With DFT (r2SCAN), we obtain for TiMnSn (No. 194) an unscreened free-carrier plasma energy ħω_p of 4.24 eV, a lowest principal unscreened plasma frequency of 3.40 eV, a lowest-energy plasmon of 16.04 eV, a total solar absorptance of an opaque surface of 48 %, a visible transmittance T_vis at a film thickness of 10 nm of 26 % and a hyperbolic bandwidth of 0.00 eV.
Calculations on La2Ir4CuSn3 (No. 115) with DFT (r2SCAN) yield a dNN(Ir–Sn) of 2.61 angstrom, a dNN(Ir–Cu) of 2.63 angstrom and a dNN(La–Ir) of 3.30 angstrom.
Calculations on Ti3Ni5 (No. 72) with DFT (r2SCAN) yield an enthalpy of formation of -0.39 eV atom⁻¹.
Calculations on ZnMoF5 (No. 14) with r2SCAN+U yield an electron effective mass at 6° from the normal to the ab plane of 0.70 mₑ and a conduction-band effective mass normal to that direction of 0.57 mₑ.
Calculations on Sr2LaAgF8 (I4/mmm) (on the lattice of Ca2LaAgF8) with DFT (r2SCAN) yield a frequency of the lowest Γ-point optical mode (negative values denote imaginary frequencies) of 97.62 1/cm, an ε∞ (isotropic average) of 2.458, a zero-frequency electronic refractive index (directional average) of 1.568 and a birefringence (ne − no) of 0.002.
With DFT (r2SCAN), we obtain for HfRh6Ge3P (No. 187) a shear modulus G of 79.5 GPa, an elastic modulus (E) of 213 GPa, a transverse contraction ratio of 0.34, a crystal density of 10.8 g/cm3 and a bulk modulus B of 219 GPa.
Calculations on AuCr(SO4)2 (No. 12) with r2SCAN+U yield an average Au Bader charge of 0.65 e, an average Cr Bader charge of 2.04 e, an average S Bader charge of 4.13 e and an average O Bader charge of -1.37 e.
Calculations on Nb2S2SeTe (No. 6) with PBEsol+DMFT yield a maximum PM-phase persistent d-shell moment of 0.243 μB, a maximum equal-time d-shell moment of 1.709 μB and a m*/m_band of 1.139.
Calculations on Cs2MoBrCl6 (No. 2) with r2SCAN+U+rVV10 shifted to the HSE06 gap yield a RI (long-wavelength limit) of 2.14, a clamped-ion dielectric permittivity ε(∞) of 4.57, a n at 589 nm of 2.14, a Δn(λ → ∞) of 0.593, an optical birefringence at 589 nm of 0.167 and a direct absorption edge (α = 1 μm⁻¹) of 1.24 eV.
With r2SCAN+U, we obtain for Mo2O3F (No. 63) an avg. Bader vol. (Mo) of 11.9 Å³, an avg. Bader vol. (O) of 12.7 Å³ and an avg. Bader vol. (F) of 11.6 Å³.
With r2SCAN+rVV10, we obtain for a-B60N30C10 (density 2.279 g/cm³) (remark: a learned potential made the glass) a harmonic specific heat at 100 K of 0.172 J/(g K), a harmonic specific heat at 150 K of 0.359 J/(g K), a harmonic specific heat at 200 K of 0.561 J/(g K), a harmonic specific heat at 250 K of 0.757 J/(g K), a harmonic specific heat at 300 K of 0.935 J/(g K) and a harmonic specific heat at 400 K of 1.23 J/(g K).
Calculations on Ta2Mo5 (R-3m) (+1% biaxial strain in the (10-10) plane) with PET-OMat-S (machine-learned potential) yield a strain energy per atom of 3.603 meV/atom and an avg. in-plane stress (+ = tension) of 3.485 GPa.
With r2SCAN+rVV10, we obtain for 1T-PtSe2 (P-3m1) (at 600 K) a cubic anharmonicity of the forces at classical thermal amplitudes as a percentage of the harmonic term of 20, a percent of heat-carrying phonon scattering due to four-phonon processes of 8 and a 100 × κC/(κP + κC) of 0.00.
With DFT (r2SCAN), we obtain for Pd5CuSb (No. 123) an imaginary part of the interband dielectric function at 3 eV of 11 and an imaginary part of the interband dielectric function at 5 eV of 4.7.
Calculations on LiLuNiSn (No. 216) (+2% biaxial strain in the (001) plane) with OFR2 yield a strain energy per atom of 7.326 meV/atom and an avg. in-plane stress (+ = tension) of 3.572 GPa.
Calculations on C8H8Cu3I3N6S (No. 2) with DFT (r2SCAN) yield a bandgap (r2SCAN, SOC not included) of 2.19 eV.
Calculations on Ba3Sr(C2O4)4 (No. 1) with DFT (r2SCAN) yield an energy separation ΔE to the next valence band of 0.02 eV.
With hybrid DFT (HSE06), we obtain for LiHSeO3 (lithium hydrogen selenite) (No. 19) a calculated lowest direct bandgap of 6.20 eV and a calculated SOC-corrected band gap of 5.92 eV.
Calculations on NiRh4CuGa2 (No. 123) with DFT (r2SCAN) yield an unscreened free-carrier plasma energy ħω_p of 4.82 eV, a lowest principal unscreened plasma frequency of 4.73 eV, a lowest-energy plasmon of 17.12 eV, a localised surface plasmon Q factor (−ε1/ε2) for 633 nm light of 0.18, a total solar absorptance of an opaque surface of 39 % and a visible transmittance T_vis at a film thickness of 10 nm of 21 %.
With DFT (r2SCAN), we obtain for ScMgZn6 (No. 38) a shear modulus G of 25.6 GPa, an elastic modulus (E) of 69.2 GPa, a transverse contraction ratio of 0.35, a crystal density of 5.99 g/cm3, a bulk modulus B of 78.6 GPa and a universal anisotropy factor AU of 12.
Calculations on Na2SrU2O7 (No. 139) with r2SCAN+U yield a net magnetization of 0.00 μB/atom.
Calculations on Sc3Te4 (No. 65) with r2SCAN+rVV10 yield an ε1 at 633 nm of 10 and an Im(ε) at 633 nm of 7.4.
With r2SCAN+rVV10, we obtain for Ba6Te2Se3S (No. 12) an effective mass of electrons of 0.41 mₑ.
With DFT (r2SCAN), we obtain for RhPdCuSb (No. 216) an occupation n_4d per Rh atom of 8.6, a Rh 4d-band center vs. EF (occupied states) of -2.61 eV, an occupation n_4d per Pd atom of 9.4, a Pd 4d-band center vs. EF (occupied states) of -3.70 eV, an occupation n_3d per Cu atom of 9.8 and a Cu 3d-band center vs. EF (occupied states) of -2.74 eV.
With r2SCAN+rVV10, we obtain for Ta-terminated Ta2N (0001) (ε-Fe2N structure) covered by Sn (100) a W_sep of 3.43 J/m², a wetting angle θ of 0 deg and an interlayer distance at the interface of 2.28 angstrom.
Calculations on electrons in Cu2MgIn2S5 (Cm) with r2SCAN with spin–orbit coupling (remark: The undoped crystal's own electrons and holes change the coefficient by 10 μV/K or more up to 10¹⁸ per cm³ at 600 K and up to 10¹⁹ at 900 K, and the second set's often at heavier doping and lower temperature too. Those values hang on the gap, and on giving electrons and holes the same relaxation time. r2SCAN usually makes a gap too narrow) yield a thermoelectric power (TEP) at 300 K with doping of 1e+18 per cubic centimetre of -250 uV/K, a thermoelectric power (TEP) at 300 K with doping of 1e+19 per cubic centimetre of -95 uV/K and a thermoelectric power (TEP) at 300 K with doping of 1e+20 per cubic centimetre of -29 uV/K.
With r2SCAN+U, we obtain for BaSrPbMn2Al9O20 (P1) a convex hull distance ΔE_hull of 3 meV/atom, a crystal density of 4.40 g/cm3 and a ΔHf (incl. SOC) of -3.050 eV atom⁻¹.
Calculations on LiCaUF8 (110) (No. 82) (F termination above Ca and, on the other side, F termination above F and F) with r2SCAN+U yield a mean E_surf of 0.38 J/m², an occupied surface-state energy referenced to the valence band top of 0.61 eV and an azimuthally averaged mean surface stress (tensile > 0) of -0.6 N/m.
Calculations on Cr4RuIr3 (No. 139) with DFT (r2SCAN) yield a cell volume per atom of 13.6 A^3/atom.
Calculations on substitutional Sn on the Ga site (site 1 of 3) in In3Ga3P5As (No. 6) (1 in 6) with hybrid DFT (HSE06) (remark: doubtful) yield a calculated width of the largest electronic gap close to EF of 0.738 eV.
Calculations on LiCu2BiS4 (No. 121) (+1.5% biaxial strain in the (001) plane) with DFT (r2SCAN) yield a strain component in the direction normal to (001) of -1.922 %.
Calculations on CsCl-type Mg0.5Hg0.5 with the bands' velocities (r2SCAN, with PBEsol's spin-orbit correction) yield an intraband plasma energy at the r2SCAN level of 8.93 eV.